Computed values

HSE06 hybrid DFT gives C13H10CrO5 in P-1 a computed bandgap of 3.2 eV.
r2SCAN meta-GGA gives PdAgGa4 in Fddd a computed bandgap of 0.0 eV.